| Compound | Symmetry | Theory | Remark | Result |
|---|---|---|---|---|
| zinc blende beryllium monosulfide | F-43m | DFT-PBEsol | - | conventional cell volume (8 atoms) 113.5 Å³ |
| trigonal PbHgTe₂ | P3m1 | rev-vdW-DF2 | - | volume of the unit cell 307.7 Å³; number of formula units Z 2 |
| Co10Ni3Pt3 | Imm2 | EAM (force field) | - | unit-cell volume (Z = 2) 370.8 Å³ |
| orthorhombic KCoVO₄ | Pnma | PBE+U | - | volume of the conventional unit cell 428.4 Å³; number of formula units Z 4 |
| orthorhombic Li₂HgSnS₂Se₂ | Fmm2 | DFT-HSE06 | - | volume of the unit cell (32 atoms) 783.0 Å³ |
| hexagonal TaRu₃ | P6₃/mmc | DFT-r2SCAN | - | volume of the conventional unit cell (8 atoms) 116.2 Å³; volume per atom 14.52 Å³ |
| tetragonal Pb₂HfSnO₆ | I4mm | AM05 | - | unit cell volume (20 atoms) 281.8 Å³ |
| NiSi5P4 | P21 | DFT-r2SCAN | - | volume of the unit cell 356.6 Å³; number of formula units Z 2 |
| monoclinic Gd₃ONSe₂ | C2/m | DFT-r2SCAN | - | volume of the conventional unit cell 600.0 Å³; number of atoms in the cell 28 |
| tetragonal Sr₂GeAl₇ | P-4m2 | DFT-r2SCAN | - | unit-cell volume (Z = 1) 222.9 Å³; volume per atom 22.29 Å³ |
| trigonal K₂HfF₆ (potassium hafnium fluoride) | P-3m1 | r2SCAN0 | - | cell volume (Z = 1) 139.8 Å³; volume per atom 15.53 Å³ |
| monoclinic YMg₃In₂ | C2/m | DFT-r2SCAN | - | volume of the conventional unit cell (Z = 4) 576.0 Å³ |
| tetragonal BaPd₂Sb₂ | P4/mmm | DFT-PBEsol | - | cell volume 123.3 Å³; number of formula units Z 1 |
| Y2Ni2Al3Ga | Cm | DFT-r2SCAN | - | unit cell volume 281.2 Å³; number of formula units Z 2; volume per atom 17.58 Å³ |
| orthorhombic IrRu | Pmma | DFT-PBEsol | - | cell volume (4 atoms) 54.78 Å³ |
| TiTaGe | P4/nmm | DFT-r2SCAN | - | unit cell volume (Z = 2) 102.2 Å³; volume per atom 17.04 Å³ |
| trigonal Al₂AsSb | P3m1 | DFT-PBE | - | unit cell volume 106.9 Å³; number of formula units Z 1 |
| NaCl-type potassium hydride | - | DFT-PBEsol | - | unit-cell volume (8 atoms) 176.0 Å³; volume per atom 22.00 Å³ |
| Li3Ga2 | R-3m | DFT-PBE | - | unit cell volume (hexagonal axes) 232.2 Å³; number of formula units Z 3 |
| orthorhombic Sr₃SiO | Imma | MS1 | - | cell volume (Z = 4) 521.3 Å³ |
| orthorhombic Y₂Sc₅GaN₈ | C222 | DFT (LDA) | - | unit cell volume 370.4 Å³; number of formula units Z 2 |
| trigonal YGaI | P-3m1 | r2SCAN+D4 | - | conventional cell volume (Z = 2) 173.7 Å³; volume per atom 28.95 Å³ |
| monoclinic Sb₂FeAlO₆ | C2/m | PET-OMat-S (machine-learned potential) | - | unit cell volume 241.4 Å³; number of formula units Z 2 |
| orthorhombic PdInSn₂ | Cmce | DFT-r2SCAN | - | conventional cell volume (32 atoms) 722.6 Å³ |
| hexagonal Co₂RhNiP₂ | P-62m | DFT-PBE | - | volume of the unit cell 210.0 Å³; number of atoms in the cell 18; volume per atom 11.67 Å³ |
| monoclinic Y₄AlGaN₆ | Cm | DFT-PBE | - | conventional cell volume 373.7 Å³; number of formula units Z 2; volume per atom 15.57 Å³ |
| rhombohedral In(OH)₃ (indium trihydroxide) | R-3 | vdW-DF-cx | - | conventional cell volume (hexagonal axes, 84 atoms) 755.2 Å³ |
| TiPd2Sn | I4/mmm | AM05 | - | unit cell volume (Z = 2) 128.9 Å³ |
| triclinic Sc₂₃MoSe₂₄S₂₄ | P1 | HSEsol | - | unit cell volume (Z = 1) 1452 Å³ |
| monoclinic iron(III) arsenate | - | DFT-r2SCAN | not the ground state | unit cell volume (Z = 4) 300.7 Å³ |
| KLuO2 | R-3m | r2SCANh | - | cell volume (hexagonal axes) 182.2 Å³; number of atoms in the cell 12 |
| tetragonal BaHfN₂ | P4/nmm | SCAN | - | volume of the unit cell (8 atoms) 142.8 Å³ |